{"formula": "Ru(11-20)/1L ZrNCl", "xc": "r²SCAN+rVV10 with HSE06 band edges", "remark": "this method failed a lab check: a barrier's change between two contacts, against spectra", "electron barrier [eV]": 0.009, "hole barrier [eV]": 2.873}
{"formula": "KGeO6I", "sg": "P312", "case": "-1.2% uniaxial strain along [1-100]", "xc": "DFT-PBEsol", "lowest optical phonon at the zone centre (negative if imaginary) [cm⁻¹]": 102.5, "mean electronic relative permittivity": 3.128, "long-wavelength refractive index (mean over directions)": 1.769}
{"formula": "rhombohedral Pb8NiSi6O21", "sg": "R-3c", "case": "temperature: 300", "xc": "DFT-r2SCAN", "share of the heat-carrying phonons' scattering that is by four-phonon collisions at 300 K by the Boltzmann equation in r2SCAN [%]": 20.0, "free path beyond which half of the heat is carried at 300 K by the Boltzmann equation in r2SCAN [nm]": 9.1}
{"formula": "tetragonal CoNiSb", "sg": "P4/nmm", "xc": "DFT-r2SCAN", "states at the Fermi level [per eV per atom]": 1.01}
{"formula": "Fe-B-Co glass (14 at.% B and 5 at.% Co, balance Fe)", "xc": "DFT-r2SCAN", "remark": "a learned potential made the glass", "harmonic heat capacity (500 K) [J/(g K)]": 0.478, "harmonic heat capacity (600 K) [J/(g K)]": 0.486}
{"formula": "monoclinic MgIn2Cl4", "sg": "C2/m", "xc": "rVV10", "energy of formation [eV/atom]": -1.49}
{"formula": "orthorhombic Y2SiO4S", "sg": "Pbcm", "xc": "r²SCAN shifted to the HSE06 gap", "onset of direct absorption at 1 per μm [eV]": 3.73, "calculated onset above band gap [eV]": 0.03, "onset of direct absorption at 10 per μm [eV]": 3.93, "direct absorption at 589 nm [per μm]": 0.00, "efficiency of an ideal solar cell 0.5 μm thick by direct absorption [%]": 0.4}
{"formula": "trigonal BaInO6I", "sg": "P312", "xc": "DFT (LDA)", "remark": "doubtful: it includes the strain energy of another functional's geometry", "energy of formation [eV/atom]": -1.80}
{"formula": "monoclinic Cu2Al2TeS3", "sg": "C2", "xc": "DFT-r2SCAN", "refractive indices for light polarised (at θ = 71° from z and φ = 180° from x)": 2.592, "refractive indices for light polarised (along b)": 2.595, "refractive indices for light polarised (at θ = 19° from z and φ = 0° from x)": 2.605}
{"formula": "triclinic CeHf3O8", "sg": "P-1", "case": "(1 0 2) slab, CeHfO6 termination above 2 Hf", "xc": "DFT-r2SCAN", "filled surface states above valence top [eV]": 0.17, "empty surface states below conduction bottom [eV]": 0.29, "tensile surface stress averaged over directions [N/m]": 1.8}
{"formula": "CrB-type NiB(010) on cubic Ca3SnO(110)", "xc": "r²SCAN+rVV10", "shortest distance across [Å]": 2.69, "interface dipole [eV]": 2.88}
{"formula": "Rb3PdO2", "sg": "Pnnm", "xc": "r²SCAN+rVV10", "energy above hull [meV/atom]": 55, "cohesive energy [eV/atom]": 3.10, "density [g/cm³]": 4.47}
{"formula": "Fm-3m HoS(100) on P63/mmc WSe2(0001)", "xc": "r²SCAN+rVV10", "remark": "this method failed a lab check: work of separation", "work of separation [J/m²]": 0.59}
{"formula": "cubic Ba12Au6In", "sg": "Im-3", "xc": "DFT-r2SCAN", "bulk modulus [GPa]": 16}
{"formula": "LiBaZr2F11", "sg": "I4/m", "xc": "DFT-r2SCAN", "energy above hull [meV/atom]": 0.0, "cohesive energy [eV/atom]": 5.66, "density [g/cm³]": 4.72}
{"formula": "monoclinic YAgW2O8", "sg": "C2/m", "case": "at 300 K", "xc": "DFT-r2SCAN", "frequency below which heat is carried (50%) [cm-1]": 59, "frequency below which heat is carried (90%) [cm-1]": 404}